Task: estimate the r²SCAN result for τ-ZrH₂P₂O₈.
Answer: volume of the unit cell 1387 Å³ and number of atoms in the cell 104

Q: What does HSE06 give for AlCoZnZr [F-43m, cubic]?
A: The cell volume V (Z = 4) is 234.5 Å³.

Q: What does r²SCAN give for Mo₃VTa₂ [P4/mmm, tetragonal]?
A: The conventional cell volume is 95.28 Å³ and the number of atoms in the cell is 6.

Q: What does PBEsol give for SnCu₂Zr [P6₃/mmc, hexagonal]?
A: The conventional cell volume is 131.7 Å³ and the number of atoms in the cell is 8.

Task: estimate the GFN1-xTB (tight binding) result for Ge₃Si [R-3m, rhombohedral].
Answer: cell volume V (hexagonal axes) 569.5 Å³ and number of formula units Z 6

Q: What does r²SCAN+rVV10 give for C6H18Cl2MnN18O4 [P3]?
A: The volume of the conventional unit cell (Z = 1) is 456.2 Å³.

Task: estimate the BEEF-vdW result for Na2HgCl4 [Cmmm].
Answer: cell volume 368.8 Å³ and number of formula units Z 2

Q: What does PBEsol give for CaLiHGeO₄ [P2₁, monoclinic]?
A: The unit cell volume is 181.1 Å³, the number of atoms in the cell is 16 and the volume per atom is 11.32 Å³.

Task: estimate the PBE result for B2 AlCo.
Answer: unit cell volume (Z = 1) 23.19 Å³ and volume per atom 11.60 Å³

Task: estimate the r²SCAN result for SbRhF₆ [R-3, rhombohedral].
Answer: cell volume (hexagonal axes, 24 atoms) 350.2 Å³

Task: estimate the HSEsol result for NaLaSe2 [R-3m].
Answer: cell volume V (hexagonal axes, Z = 3) 333.2 Å³

Task: estimate the PBEsol result for PdCoSi₂ [P4/mmm, tetragonal].
Answer: volume of the unit cell (Z = 1) 48.32 Å³